Computed values

Ag2NiGa2Te5 in Cm was studied in HSE06, where its unit cell volume (20 atoms) equals 593.2 Å³. Ir2RhCu in I-4m2 was studied in SevenNet-0 (machine-learned potential), where its unit cell volume (Z = 2) equals 110.3 Å³. Within r2SCAN, Sc2RuAl3 in P6_3/mmc is found to have a volume of the unit cell (Z = 2) of 205.8 Å³. CaZn2Ga2 in I4/mmm was studied in PBEsol, where its unit-cell volume equals 184.4 Å³ and its number of formula units Z equals 2. Within HSE06, Pb2MgN6Ge6O6 in R-3 is found to have a cell volume (hexagonal axes, Z = 3) of 1088 Å³. LaCoGe3 in I4mm was studied in PET-OMat-S (machine-learned potential), where its unit cell volume (Z = 2) equals 189.5 Å³ and its volume per atom equals 18.95 Å³. ScHfRuCu in F-43m was studied in AM05, where its conventional cell volume equals 261.5 Å³ and its number of formula units Z equals 4. RbNaMgSb in P4/nmm was studied in r2SCAN, where its conventional cell volume equals 581.8 Å³ and its number of atoms in the cell equals 16. Hf5ZrN6 in P2/m was studied in r2SCAN, where its volume of the conventional unit cell (12 atoms) equals 139.0 Å³. Within PBEsol, TbIrSi in Pnma is found to have a unit-cell volume of 211.1 Å³ and a number of atoms in the cell of 12. C6H4Cl4GaNSTe in P-1 was studied in r2SCAN+rVV10, where its unit cell volume (Z = 2) equals 610.6 Å³. ZnInGa in C2/m was studied in r2SCAN, where its unit-cell volume (12 atoms) equals 238.4 Å³. Within r2SCAN+D4, Hg2SbF7 in P2/m is found to have a cell volume V of 353.6 Å³, a number of formula units Z of 2 and a volume per atom of 17.68 Å³. Within r2SCAN, CeSbN in P4/nmm is found to have a unit cell volume (Z = 2) of 133.9 Å³. Within r2SCAN+rVV10, MgPbSeS in P1 is found to have a unit-cell volume (8 atoms) of 205.8 Å³. Ta3CrC4 in Pm-3m was studied in r2SCAN, where its unit cell volume equals 86.08 Å³ and its number of atoms in the cell equals 8. Within PET-MAD-S 1.6 (machine-learned potential), antifluorite Mg2Ge in Fm-3m is found to have a volume of the unit cell (Z = 4) of 258.1 Å³. Within r2SCAN0, VN in I4_1md is found to have a cell volume (Z = 4) of 66.18 Å³. ordered Si1.5Ge0.5C in P6_3mc was studied in PBEsol, where its unit-cell volume (12 atoms) equals 154.9 Å³. SrMgTl2 in Fm-3m was studied in PBEsol, where its volume of the conventional unit cell equals 439.3 Å³ and its number of atoms in the cell equals 16. Ru7B3 in P6_3mc was studied in LDA, where its cell volume equals 219.8 Å³ and its number of formula units Z equals 2. ordered Mg2.5Zn2.5Au in Pm was studied in PET-OMAD-S (machine-learned potential), where its cell volume V equals 212.4 Å³ and its number of atoms in the cell equals 12. layered LiNiO2 was studied in PBEsol, where its cell volume (hexagonal axes, Z = 3) equals 98.98 Å³. Li2Ti2Ir2GaSi in P-4m2 was studied in r2SCAN, where its cell volume (Z = 1) equals 108.6 Å³.